We ran r2SCAN meta-GGA on Cu2ZnTiS4 (space group P-42m) and found that its formation energy is -0.91 eV per atom.

When gallium arsenide (+1.2% axial strain in the [110] direction) is calculated with GFN1-xTB (tight binding), the min. optical phonon freq. at Γ (imag. as negative) is 207.9 cm-1.